{"formula": "TlBiTe2 (thallium bismuth telluride)", "sg": "R-3m, #166", "xc": "revPBE", "lattice parameter a [angstrom]": 4.626, "c-axis lattice parameter [angstrom]": 24.450, "experimental value": "a = 4.509, c = 23.13 Å (F5_1)"}
{"formula": "Pd2Ni2Zr3Sb4", "sg": "Pm, #6", "xc": "r2SCAN", "shear modulus μ [GPa]": 41.2, "elastic modulus [GPa]": 110, "Poisson coefficient": 0.34, "density [g/cm3]": 8.22, "inverse volume compressibility [GPa]": 111, "universal anisotropy factor AU": 0.35}
{"formula": "V2AgO6", "sg": "C2/c, #15", "xc": "r2SCAN", "ΔEf [eV per atom]": -1.94}
{"formula": "Ga2Ag6Mg", "sg": "C2/m, #12", "xc": "r2SCAN", "unsigned quadrupole coupling constant (QCC) of Ga [MHz]": 4.45, "highest Ga NQR frequency [MHz]": 2.40}
{"formula": "CsTmZnTe3", "sg": "Cmcm", "xc": "r²SCAN+rVV10", "rms displacement u_rms of Cs along [100] at T = 298 K [angstrom]": 0.144, "RMS atomic displacement (Cs, b axis, 298 K) [angstrom]": 0.141, "u_rms of Cs along c at 298 K [angstrom]": 0.180, "rms displacement u_rms of Tm along [100] at T = 298 K [angstrom]": 0.101, "RMS atomic displacement (Tm, b axis, 298 K) [angstrom]": 0.130, "u_rms of Tm along c at 298 K [angstrom]": 0.104}
{"formula": "RbK(OH)Br", "sg": "P21/m", "xc": "r²SCAN+rVV10", "mean atoms-in-molecules (AIM) basin volume for Rb [Å³]": 28.7, "mean atoms-in-molecules (AIM) basin volume for K [Å³]": 21.0, "mean atoms-in-molecules (AIM) basin volume for O [Å³]": 20.7, "mean atoms-in-molecules (AIM) basin volume for H [Å³]": 3.9, "mean atoms-in-molecules (AIM) basin volume for Br [Å³]": 44.7}
{"formula": "Ti2Ta2Nb5", "sg": "P-1", "xc": "r2SCAN", "C_abs/V of a small sphere in water (400–700 nm) [μm²/μm³]": 16, "C_abs/V of a small sphere in water (700–1350 nm) [μm²/μm³]": 3.6}
{"formula": "AlIrRhHf", "sg": "I-4m2, #119", "xc": "r2SCAN", "C_abs/V of a small sphere in water (400–700 nm) [μm²/μm³]": 16, "C_abs/V of a small sphere in water (700–1350 nm) [μm²/μm³]": 2.8}
{"formula": "Li3Pb2Br7", "sg": "Cmc21", "xc": "r²SCAN+rVV10", "mean Bader charge on lithium atoms [e]": 0.91, "mean Bader charge on lead atoms [e]": 1.21, "mean Bader charge on bromine atoms [e]": -0.73}
{"formula": "Al2Ga3N4Sb", "sg": "R3m, #160", "xc": "r2SCAN", "lowest zone-center optical phonon frequency (negative if imaginary) [1/cm]": 38.01}
{"formula": "Ag3La2Sr", "sg": "P4/mmm, #123", "xc": "r2SCAN", "ħΩ_p [eV]": 4.3, "Fermi-surface rms of the electron group velocity [×10⁶ m/s]": 0.51, "logarithmic moment ωln of the Eliashberg function [meV]": 6.6, "α²F(ω)/ω-weighted RMS phonon energy [meV]": 8.2, "λ⟨(ħω)²⟩ [meV²]": 39, "λ-weighted median phonon energy [meV]": 6.6}
{"formula": "ordered SrTe0.5Se0.25S0.25", "sg": "P2/m, #10", "xc": "r²SCAN+rVV10", "remark": "without LO-TO splitting", "highest optical phonon frequency at Γ [1/cm]": 185}
{"formula": "ordered Mg0.75Hg0.25O", "sg": "Cm, #8", "xc": "r2SCAN", "volume per atom [Å³ per atom]": 13.1}
{"formula": "WPtSrO6", "sg": "P312, #149", "case": "at 600 K", "xc": "r2SCAN", "phonon thermal conductivity (κph) [W/m·K]": 2.4, "isotope-pure lattice thermal conductivity (LTC) [W/m·K]": 2.4, "lattice thermal conductivity κL for 100 nm grains [W/m·K]": 2.0, "lattice thermal diffusivity αL [mm²/s]": 0.90, "CV [MJ/(m³ K)]": 2.70, "anharmonic linewidth/frequency (heat-capacity-weighted, %)": 3.4}
{"formula": "Co5MoZr6", "sg": "Cmmm, #65", "xc": "r2SCAN", "density of states at the Fermi level [per eV per atom]": 0.60}
{"formula": "Y7LaO12", "sg": "C2/c, #15", "case": "Ni_Y, site 8f at 0.22 0.25 0.72", "xc": "r²SCAN with HSE06 band edges", "remark": "further charges may be stable", "unpaired-spin count for q = -3": 0.00}